Calculated properties

At the r2SCAN+rVV10 level, Hf2CN (space group R-3m) shows a work of adhesion to sapphire(0001) by r2SCAN+rVV10 of 1.37 J/m².